Task: estimate the r2SCAN+rVV10 result for Ba$_3$OS$_2$ (P-3m1).
Answer: entropy of lattice vibrations at 50 K 34.2 J/(mol K), entropy of lattice vibrations at 100 K 92.4 J/(mol K), entropy of lattice vibrations at 200 K 178.2 J/(mol K), entropy of lattice vibrations at 298 K 234.0 J/(mol K), entropy of lattice vibrations at 600 K 336.0 J/(mol K) and entropy of lattice vibrations at 1000 K 412.2 J/(mol K)

Task: estimate the r2SCAN meta-GGA result for Fe3InSn5 (P6/mmm).
Answer: energy above the convex hull 128 meV per atom, cohesive energy 3.50 eV/atom, DOS(E$_F$) 0.36 per eV per atom, bare electronic specific heat coefficient γ 7.65 mJ/(mol K²), calculated density 7.21 g/cm3 and energy of formation including the spin-orbit interaction 0.131 eV/atom

Task: estimate the r2SCAN meta-GGA result for Rh$_6$TiZr$_5$ (C2/m).
Answer: energy above the convex hull 0.0 meV per atom, cohesive energy 6.36 eV/atom, DOS(E$_F$) 0.42 per eV per atom, bare electronic specific heat coefficient γ 11.9 mJ/(mol K²) and calculated density 8.86 g/cm3

Task: estimate the r2SCAN meta-GGA result for CoTaB$_4$ (P6/mmm).
Answer: energy above the convex hull 135 meV per atom, cohesive energy 6.60 eV/atom, DOS(E$_F$) 0.17 per eV per atom, bare electronic specific heat coefficient γ 2.40 mJ/(mol K²), calculated density 9.68 g/cm3 and energy of formation including the spin-orbit interaction -0.360 eV/atom

Q: What does r2SCAN meta-GGA give for ZnNi$_6$Ti (P4/mmm)?
A: The energy above the convex hull is 5 meV per atom, the cohesive energy is 4.55 eV/atom, the DOS(E$_F$) is 0.69 per eV per atom, the bare electronic specific heat coefficient γ is 13.04 mJ/(mol K²) and the calculated density is 8.63 g/cm3.

Q: What does r2SCAN meta-GGA give for Sc2RuRh (Fm-3m)?
A: The energy above the convex hull is 0.0 meV per atom, the cohesive energy is 5.80 eV/atom, the DOS(E$_F$) is 0.47 per eV per atom, the bare electronic specific heat coefficient γ is 4.40 mJ/(mol K²) and the calculated density is 7.46 g/cm3.

Task: estimate the r2SCAN meta-GGA result for Zn$_{16}$RhY$_2$ (R3m).
Answer: energy above the convex hull 11 meV per atom, cohesive energy 2.28 eV/atom, DOS(E$_F$) 0.41 per eV per atom, bare electronic specific heat coefficient γ 18.2 mJ/(mol K²) and calculated density 7.53 g/cm3

Task: estimate the PBEsol+DMFT result for L12 PtNi3 (Pm-3m).
Answer: electronic specific heat coefficient C$_{el}$/T 40.48 mJ/(mol K²)